DFT results

According to DFT-HSE06, alpha-HGaO$_2$ (Pnma, #62) has a volume of the conventional unit cell of 131.7 Å³ and a number of formula units Z of 4.

At the DFT-r2SCAN level, trigonal HfNbRu$_2$N$_4$ (P3m1, #156) shows a unit cell volume (8 atoms) of 100.4 Å³.

At the r²SCAN+rVV10 level, K4PaNp3S8 (R-3m) shows a cell volume V (hexagonal axes, 48 atoms) of 1273 Å³ and a volume per atom of 26.52 Å³.

At the DFT-PBEsol level, orthorhombic Ga$_2$B$_2$NAs$_3$ (Amm2, #38) shows a unit cell volume (16 atoms) of 243.8 Å³ and a volume per atom of 15.24 Å³.